DFT results

- four-coordinate vacancy with two Y neighbors in HfO2 at a relative chemical potential Δμ(O) of −4.15 eV: VASP (PBEsol, Makov-Payne) depth of the first electron 1.40 eV, relaxation energy of the first electron 0.972 eV